First-principles data

Compound	Space group	Theory	Remark	Result
CsZn2I5	#5	GAM	-	cell volume 745.4 Å³; number of formula units Z 2
Ir2SnPb3	Pn-3m	optB88-vdW	-	cell volume 298.3 Å³; number of formula units Z 2; volume per atom 24.86 Å³
In2PTe	#123	TM	-	cell volume (4 atoms) 98.58 Å³
BaHg2P2	#164	PET-OMat-S (machine-learned potential)	-	cell volume 132.5 Å³; number of formula units Z 1; volume per atom 26.50 Å³
Mo3P	#12	r²SCAN	-	cell volume (Z = 8) 467.5 Å³; volume per atom 14.61 Å³
In3GaAlN5	#8	DFT-LDA	-	cell volume 265.4 Å³; number of formula units Z 2
corundum-type In2O3	-	GGA-PBE	-	cell volume (hexagonal axes, Z = 6) 398.3 Å³; volume per atom 13.28 Å³
SnSi3	I-42d	PET-MAD-S 1.6 (machine-learned potential)	-	cell volume 374.5 Å³; number of formula units Z 4
CsBa2Bi2O7	#139	GGA-PBEsol	-	cell volume 413.8 Å³; number of formula units Z 2
BiNbO4	Cmc21	SevenNet-l3i5 (machine-learned potential)	-	cell volume 351.5 Å³; number of formula units Z 4
LiLa2TaO6	#14	r²SCAN+D3(BJ)-ATM	-	cell volume 255.9 Å³; number of formula units Z 2; volume per atom 12.79 Å³
CsBaBr3	#167	r²SCAN	-	cell volume (hexagonal axes) 1399 Å³; number of atoms in the cell 30
LaFe2Ga	#194	optPBE-vdW	doubtful	cell volume 155.4 Å³; number of atoms in the cell 8
AuNi2IO6	R3	GGA-PBEsol	doubtful: the cells may be in different spin or electronic states, so their differences needn't come from the stated change	cell volume (hexagonal axes, 30 atoms) 332.9 Å³
CuAlTeS	#9	HSE	-	cell volume (Z = 4) 364.3 Å³
Sb2Se3	#62	PET-OMat-S+D3(BJ) (machine-learned potential)	-	cell volume 528.2 Å³; number of atoms in the cell 20; volume per atom 26.41 Å³
Sc4RhCo2Hg	R-3m	MACE-MPA-0 (machine-learned potential)	-	cell volume (hexagonal axes, Z = 3) 414.1 Å³
B1 AgCl	-	r²SCAN+D4	-	cell volume 167.7 Å³; number of formula units Z 4; volume per atom 20.96 Å³
CoCrO4H2	#166	r²SCAN+U	-	cell volume (hexagonal axes) 192.5 Å³; number of atoms in the cell 24; volume per atom 8.020 Å³
Sc2Pd4Zn3	C2/m	r²SCAN	-	cell volume 280.2 Å³; number of formula units Z 2
YAg	Cmcm	GGA-PBEsol	-	cell volume 187.3 Å³; number of formula units Z 4
TaNb3CN3	#99	PET-OMat-S (machine-learned potential)	-	cell volume (Z = 1) 88.85 Å³; volume per atom 11.11 Å³
Sr4MgZnB4O12	C2/m	MACE-MPA-0+D3(BJ) (machine-learned potential)	-	cell volume (44 atoms) 509.0 Å³
LaAgO3	#221	GGA-PBEsol	-	cell volume (5 atoms) 65.57 Å³
Gd6BeI12	R-3	r²SCAN	-	cell volume (hexagonal axes) 2281 Å³; number of atoms in the cell 57; volume per atom 40.02 Å³
KN3	#166	HSE	-	cell volume (hexagonal axes, Z = 3) 250.6 Å³; volume per atom 20.89 Å³
La6TcBr10	#2	r²SCAN+rVV10	-	cell volume (Z = 1) 600.1 Å³
antiperovskite Lu3AlC	-	r²SCAN-L	-	cell volume 105.2 Å³; number of formula units Z 1
Rh2PtIn	#139	PET-MAD-S 1.6 (machine-learned potential)	-	cell volume 123.5 Å³; number of formula units Z 2
K3SrNiGe	#129	r²SCAN	-	cell volume (12 atoms) 558.6 Å³; volume per atom 46.55 Å³
C12H8AgN5O3	#5	rVV10	-	cell volume (Z = 2) 626.9 Å³
ScBi3O6	#14	SevenNet-l3i5 (machine-learned potential)	-	cell volume 298.2 Å³; number of formula units Z 2